Computed values

1. ErV3O9(100) surface (C2/c), on: cation: r²SCAN+U adsorption energy of H2O on a metal or metalloid ion -1.04 eV